DFT results

ZrPtSi in Pnma, dilute B solute on Si's site / DFT-r2SCAN (remark: with a chemical potential of -1.29 eV for the replaced atom) / impurity solution energy relative to its pure element 0.18 eV
Al6Fe in Cmcm, dilute solid solution of zirconium / DFT-r2SCAN (remark: it replaces Al; with a chemical potential of 0.0 eV for the replaced atom) / impurity solution energy relative to its pure element -0.77 eV
full-Heusler Pd2MgSb, dilute solid solution of silicon / DFT-r2SCAN (remark: it replaces Sb; with a chemical potential of -0.37 eV for the replaced atom) / impurity solution energy relative to its pure element -0.66 eV
Sb8Te9 in R-3m, dilute solid solution of scandium / r²SCAN+rVV10 (remark: it replaces Sb; with a chemical potential of -0.02 eV for the replaced atom) / impurity solution energy relative to its pure element -3.17 eV